barium chromate(V) (Ba3Cr2O8) (space group C2), Va_Ba^{×}, 4c site (0.21, 0.98, 0.62), under Ba-rich conditions
functional: r²SCAN+U
change in total magnetic moment: -2 μ_B

Pb3SnTe4 (space group Pm-3m), Va_Te^{×}, 3d position, fractional coordinates 0.5, 0, 0, Te-rich chemical potential
functional: r²SCAN+rVV10
change in total magnetic moment: 0.0 μ_B

BaSrFe4O8 (space group P-31m), Va_O^{×}, Wyckoff position 2c at (1/3, 2/3, 0), O-rich limit
functional: r²SCAN+U
change in total magnetic moment: 0.0 μ_B

Ba2CoB6O12 (space group R-3), Va_O^{×}, Wyckoff position 18f (0.05, 0.21, 0.41), in the O-rich limit
functional: r²SCAN+U
change in total magnetic moment: 0.0 μ_B

Magnéli phase tetravanadium heptoxide, Va_V^{×}, 2i site at (0.19, 0.1, 0.26), V-rich conditions
functional: r²SCAN+U
change in total magnetic moment: -5 μ_B